PrCuS2 (#14)
functional: r2SCAN meta-GGA
bulk-to-shear modulus ratio: 1.91
longitudinal sound velocity vL: 4.92 km s⁻¹
transverse wave speed cT: 2.73 km s⁻¹
Debye velocity: 3.04 km s⁻¹
Debye temp.: 332 K
minimal lattice thermal conductivity (k_min): 0.78 W/(m K)

amorphous scandium aluminum hafnium oxide (Al/(Sc+Al+Hf) = 0.35, Hf/(Sc+Al+Hf) = 0.29)
functional: r2SCAN+rVV10
remark: a learned potential made the glass
electronic dielectric constant εel: 3.76
ε_static: 18.2

Pm-3m HoHg(100) grown on P4/mbm RbAlF4(001)
functional: r2SCAN+rVV10
remark: this method failed a lab check: work of separation
work of separation W_sep: 0.209 J/m^2

HfTiCo2Ir2Zn2 (#115)
functional: r2SCAN meta-GGA
minimum Co–Zn interatomic distance: 2.59 Å
minimum Ir–Zn interatomic distance: 2.59 Å
minimum Ti–Co interatomic distance: 2.59 Å
minimum Ti–Ir interatomic distance: 2.59 Å
minimum Hf–Co interatomic distance: 2.66 Å

(011) Pt5Si3 surface (#55)
functional: r2SCAN meta-GGA
remark: perhaps lowered by a distortion
γ_surf: 1.17 J/m^2

CsFeBP2O8(OH) (#14)
functional: r2SCAN+U
electric field gradient Vzz at H: 4.37 ×10²¹ V/m²
electric field gradient asymmetry η at the hydrogen nucleus: 0.07
magnitude of the H quadrupole coupling constant: 0.302 MHz
maximum hydrogen nuclear quadrupole resonance (NQR) frequency: 0.232 MHz
electric field gradient Vzz at B: -0.20 ×10²¹ V/m²
electric field gradient asymmetry η at the boron nucleus: 0.50

Immm K2PtS2(011)/P4mm BaTiO3(100)
functional: r2SCAN+rVV10 with HSE06 band edges
valence band offset Ev(K2PtS2) − Ev(BaTiO3): 2.44 eV
conduction band offset Ec(K2PtS2) − Ec(BaTiO3): 1.56 eV

Ta5Nb4Rh2 (#12)
functional: r2SCAN meta-GGA
imaginary dielectric function ε2 (interband only) at 3 eV: 16
imaginary dielectric function ε2 (interband only) at 5 eV: 14

Am6ZrO12 (#148)
functional: r2SCAN meta-GGA
DOS at EF with SOC: 0.64 per eV per atom

NbPt14Zn (#123)
functional: r2SCAN meta-GGA
ωp: 4.45 eV
√⟨v_F²⟩: 3.24 ×10⁵ m/s
ρ0λ product: 9.37 ×10⁻¹⁶ Ω m²
lowest plasma frequency ωp: 3.90 eV
ωp,max: 4.70 eV
figure of merit ρλ along the optimal transport axis: 8.90 ×10⁻¹⁶ Ω m²

Rb2Hg(SeO3)2 (#166)
functional: r2SCAN meta-GGA
formation energy per atom: -1.21 eV atom⁻¹

La2MnPd3Sn4 (P-4m2)
functional: r2SCAN meta-GGA
calculated electronic band gap Eg with SOC included: 0.00 eV

SrSn4Te5 (#79), temperature: 600, bands: hse06, carriers: holes, doping: 19
functional: strained cells' levels (r2SCAN, without spin-orbit coupling)
deformation potential constant for holes: 2.2 eV

Ruddlesden–Popper Sr3Ti2O7, Ga substituting for Ti, 1 out of 8
functional: DFT (PBEsol)
remark: doubtful: the moment doesn't fit the electron count, so bands are partly filled on this k-mesh
net spin magnetisation per cell: 0.764 μ_B
maximum atom-resolved spin moment: 0.073 μ_B

Gd2(CN2)NCl (#65)
functional: r2SCAN meta-GGA
n(Gd 5d) per atom summed over filled states: 1.4
band center ε_5d − E_VBM of occupied Gd states: -3.17 eV
n(Gd 4f) per atom summed over filled states: 7.1
band center ε_4f − E_VBM of occupied Gd states: -3.86 eV
n(C 2p) per atom summed over filled states: 1.9
band center ε_2p − E_VBM of occupied C states: -6.17 eV

BaCoF5 (#12)
functional: r2SCAN+U
C46: -9.1 GPa